DFT results

According to DFT (r2SCAN), hexagonal YMg₅ [P6̄2m] has an energy of formation of -0.02 eV per atom. According to r2SCAN+rVV10, orthorhombic Fr₂CrVS₄ [Fddd] has an energy of formation of -1.22 eV per atom. According to DFT (r2SCAN), tetragonal Ti₄SnSb [I4mm] has an energy of formation of -0.45 eV per atom. According to DFT (r2SCAN), NdNi2As2 [P4/nmm] has an energy of formation of -0.89 eV per atom.